First-principles data

According to r2SCAN+rVV10 with HSE06 band edges, a native Te interstitial (Te_i) in HgLiCsTe2 [I-4m2] (in the growth regime where the defect forms most readily) has a formation energy at the VBM for charge state +4 of 1.95 eV, a formation energy at the VBM for charge state +3 of 1.51 eV, a formation energy at the VBM for charge state +2 of 1.04 eV, a formation energy at the VBM for charge state +1 of 1.18 eV, a formation energy at the VBM for charge state 0 of 1.53 eV and a formation energy at the VBM for charge state -1 of 3.52 eV.
At the r2SCAN with HSE06 band edges level, a substitutional Cl impurity at the O site (ClO) in bismite (Bi2O3) (crystallographic site 4e at (0.27, 0.55, 0.37), synthesis conditions most favoring the defect) (remark: further charges may be stable) shows a formation energy at the VBM for charge state +1 of -0.34 eV and a formation energy at the VBM for charge state -1 of 5.13 eV.
At the r2SCAN with HSE06 band edges level, Co on Y's site in YCo3O6 [C2/m] (in equilibrium with the phases into which the crystal would decompose) (remark: further charges may be stable) shows a formation energy at the VBM for charge state +1 of 2.56 eV, a formation energy at the VBM for charge state -1 of 3.48 eV and a formation energy at the VBM for charge state -2 of 7.20 eV.
According to r2SCAN with HSE06 band edges, a missing Zn atom (VZn) in ZnNaP [P4/nmm] (in the growth regime where the defect forms most readily) has a formation energy at the VBM for charge state 0 of 1.90 eV, a formation energy at the VBM for charge state -1 of 1.94 eV and a formation energy at the VBM for charge state -2 of 2.09 eV.
At the r2SCAN with HSE06 band edges level, Y on In's site in YInO3 [P63cm] (in the growth that favours it most) shows a formation energy at the VBM for charge state 0 of 0.39 eV.
At the r2SCAN with HSE06 band edges level, a substitutional Sn impurity at the In site (SnIn) in InCa3P3 [Pnma] (in the growth regime where the defect forms most readily) shows a formation energy at the VBM for charge state +1 of -0.39 eV and a formation energy at the VBM for charge state -1 of 2.28 eV.
According to r2SCAN with HSE06 band edges, a missing N atom (VN) in Sn2Zn2As3N [C2] (chemical potentials set by the host's decomposition products) (remark: further charges may be stable) has a formation energy at the VBM for charge state +1 of 0.11 eV and a formation energy at the VBM for charge state 0 of 0.39 eV.
According to r2SCAN+rVV10 with HSE06 band edges, a missing Rb atom (VRb) in NaRbS [P4/nmm] (in the growth regime where the defect forms most readily) (remark: further charges may be stable) has a formation energy at the VBM for charge state 0 of 1.17 eV and a formation energy at the VBM for charge state -1 of 1.94 eV.
At the r2SCAN with HSE06 band edges level, a substitutional Pb impurity at the Bi site (PbBi) in Bi5O10N [P21/c] (Wyckoff position 4e at (0.3, 0.56, 0.41), chemical potentials fixed by the host's decomposition products) shows a formation energy at the VBM for charge state +2 of -0.36 eV and a formation energy at the VBM for charge state -1 of 1.96 eV.
According to r2SCAN+rVV10 with HSE06 band edges, a missing Se atom (VSe) in In2ZnSe2S2 [P1] (Wyck. 1a, frac. coords. 0.92 0.86 0.27, most defect-favoring growth limit) has a formation energy at the VBM for charge state +2 of 0.40 eV, a formation energy at the VBM for charge state +1 of 1.31 eV, a formation energy at the VBM for charge state 0 of 1.52 eV, a formation energy at the VBM for charge state -1 of 3.81 eV and a formation energy at the VBM for charge state -2 of 6.08 eV.
According to r2SCAN with HSE06 band edges, a missing Ge atom (VGe) in Zn2Ge2AsP3 [C2] (in the growth regime where the defect forms most readily) has a formation energy at the VBM for charge state -4 of 7.88 eV.
According to r2SCAN with HSE06 band edges, a substitutional Cl impurity at the O site (ClO) in ZnMg2O3 [P-3m1] (2d position, fractional coordinates 1/3, 2/3, 0.83, growth conditions that best promote this defect) has a formation energy at the VBM for charge state +1 of -0.35 eV and a formation energy at the VBM for charge state 0 of 4.59 eV.
According to r2SCAN with HSE06 band edges, antisite Ga on the Zn sublattice (GaZn) in defect chalcopyrite Ga2ZnS4 (in the growth regime where the defect forms most readily) has a formation energy at the VBM for charge state +1 of -1.95 eV, a formation energy at the VBM for charge state -1 of 4.36 eV, a formation energy at the VBM for charge state -2 of 8.50 eV and a formation energy at the VBM for charge state -3 of 12.18 eV.
At the r2SCAN with HSE06 band edges level, a substitutional F impurity at the O site (FO) in ordered Hf0.75Zr0.25O2 [P-1] (Wyckoff 2i, x = 0.43, y = 0.35, z = 0.83, growth conditions giving the defect its lowest formation energy) (remark: further charges may be stable) shows a formation energy at the VBM for charge state +1 of -4.21 eV.
At the r2SCAN with HSE06 band edges level, antisite Ga on the Ge sublattice (GaGe) in Ga2GeO5 [Cmcm] (in the growth regime where the defect forms most readily) shows a formation energy at the VBM for charge state +2 of -0.10 eV, a formation energy at the VBM for charge state +1 of 0.70 eV, a formation energy at the VBM for charge state 0 of 1.68 eV and a formation energy at the VBM for charge state -1 of 3.05 eV.
According to r2SCAN with HSE06 band edges, a missing Sr atom (Va_Sr) in V2Sr2O7 [C2/m] (in the growth regime where the defect forms most readily) has a formation energy at the VBM for charge state 0 of 4.28 eV, a formation energy at the VBM for charge state -1 of 5.52 eV and a formation energy at the VBM for charge state -2 of 7.13 eV.
At the r2SCAN with HSE06 band edges level, Si on P's site in NaP [P212121] (site 4a at 0.15 0.18 0.12, in the growth that favours it most) shows a formation energy at the VBM for charge state +1 of 1.41 eV, a formation energy at the VBM for charge state 0 of 1.57 eV and a formation energy at the VBM for charge state -1 of 2.24 eV.
According to r2SCAN+rVV10 with HSE06 band edges, F on Te's site in TlLuTe2 [R-3m] (in the growth that favours it most) has a formation energy at the VBM for charge state +1 of 1.49 eV, a formation energy at the VBM for charge state 0 of 2.02 eV and a formation energy at the VBM for charge state -1 of 3.22 eV.
At the r2SCAN with HSE06 band edges level, a missing Sr atom (VSr) in Ga2Sr3P4 [C2/c] (8f position, fractional coordinates 0.12, 0.37, 0.54, synthesis conditions most favouring the defect) (remark: further charges may be stable) shows a formation energy at the VBM for charge state +2 of 2.30 eV, a formation energy at the VBM for charge state +1 of 2.45 eV, a formation energy at the VBM for charge state 0 of 2.57 eV and a formation energy at the VBM for charge state -2 of 2.81 eV.
According to r2SCAN+rVV10 with HSE06 band edges, interstitial Cu in PdSeO3 [C2/m] (in equilibrium with the phases into which the crystal would decompose) (remark: further charges may be stable) has a formation energy at the VBM for charge state +1 of 0.72 eV.
According to r2SCAN with HSE06 band edges, a substitutional Mg impurity at the Al site (MgAl) in zinc-blende AlP (in the growth regime where the defect forms most readily) (remark: further charges may be stable) has a formation energy at the VBM for charge state +1 of 2.29 eV, a formation energy at the VBM for charge state 0 of 1.48 eV and a formation energy at the VBM for charge state -1 of 1.98 eV.
According to r2SCAN with HSE06 band edges, a substitutional Ge impurity at the Zr site (GeZr) in ordered Hf0.5Zr0.5O2 [Cmmm] (in the growth regime where the defect forms most readily) has a formation energy at the VBM for charge state +2 of 0.41 eV, a formation energy at the VBM for charge state +1 of 0.17 eV, a formation energy at the VBM for charge state 0 of 0.90 eV, a formation energy at the VBM for charge state -1 of 5.21 eV and a formation energy at the VBM for charge state -2 of 8.69 eV.
At the r2SCAN with HSE06 band edges level, a native S interstitial (S_i) in 6H-ZnS (in the growth regime where the defect forms most readily) shows a formation energy at the VBM for charge state +2 of 1.58 eV, a formation energy at the VBM for charge state +1 of 1.53 eV, a formation energy at the VBM for charge state 0 of 2.21 eV, a formation energy at the VBM for charge state -1 of 5.86 eV and a formation energy at the VBM for charge state -2 of 8.55 eV.
At the r2SCAN with HSE06 band edges level, a missing P atom (VP) in BeSiP2 [I-42d] (in the growth regime where the defect forms most readily) shows a formation energy at the VBM for charge state +1 of 1.59 eV, a formation energy at the VBM for charge state 0 of 2.69 eV and a formation energy at the VBM for charge state -1 of 4.50 eV.
According to r2SCAN with HSE06 band edges, a missing Cu atom (VCu) in AlCuTeSe [Cc] (in the growth regime where the defect forms most readily) has a formation energy at the VBM for charge state 0 of 0.74 eV and a formation energy at the VBM for charge state -1 of 0.81 eV.
At the r2SCAN with HSE06 band edges level, interstitial H in Pb3ZrTi2O9 [Cm] (in the growth that favours it most) shows a formation energy at the VBM for charge state +1 of -1.06 eV and a formation energy at the VBM for charge state -1 of 4.91 eV.
According to r2SCAN with HSE06 band edges, a native O interstitial (O_i) in Hf3SiO8 [I-42m] (in the growth regime where the defect forms most readily) has a formation energy at the VBM for charge state +3 of 2.38 eV, a formation energy at the VBM for charge state +2 of 2.05 eV, a formation energy at the VBM for charge state +1 of 2.26 eV, a formation energy at the VBM for charge state 0 of 3.36 eV, a formation energy at the VBM for charge state -1 of 6.65 eV and a formation energy at the VBM for charge state -2 of 8.31 eV.
According to r2SCAN with HSE06 band edges, a substitutional Cd impurity at the C site (CdC) in 4H-SiC (Wyckoff position 2b at (1/3, 2/3, 0.44), growth conditions that minimize the defect formation energy) (remark: further charges may be stable) has a formation energy at the VBM for charge state -2 of 15.45 eV.
According to r2SCAN+rVV10 with HSE06 band edges, S vacancy in K2Au2SnS4 [P-1] (site 2i at 0.21 0.5 0.26, in the growth that favours it most) (remark: further charges may be stable) has a formation energy at the VBM for charge state +2 of -0.33 eV, a formation energy at the VBM for charge state +1 of 0.83 eV and a formation energy at the VBM for charge state 0 of 1.07 eV.
At the r2SCAN+rVV10 with HSE06 band edges level, a substitutional Li impurity at the Hg site (LiHg) in ordered Mg0.75Hg0.25Se [P-43m] (in the growth regime where the defect forms most readily) (remark: further charges may be stable) shows a formation energy at the VBM for charge state +1 of 1.27 eV, a formation energy at the VBM for charge state 0 of 1.01 eV and a formation energy at the VBM for charge state -1 of 1.64 eV.
At the r2SCAN+rVV10 with HSE06 band edges level, a missing Sn atom (VSn) in Sn2BeMgAs4 [I-4] (Wyckoff position 2d (0, 0.5, 0.75), growth conditions most favorable for the defect) (remark: further charges may be stable) shows a formation energy at the VBM for charge state -4 of 7.42 eV.
According to r2SCAN with HSE06 band edges, interstitial Al in GaAlP2 [P-4m2] (in the growth that favours it most) (remark: further charges may be stable) has a formation energy at the VBM for charge state +3 of 0.32 eV.